1. SnMg2Sc [P4/mmm, #123]: the Boltzmann equation for a metal (r²SCAN, scaled by Ziman's formula, with PBEsol's spin-orbit correction) phonon-limited electrical resistivity at 77 K from the Ziman formula 1.41 μΩ cm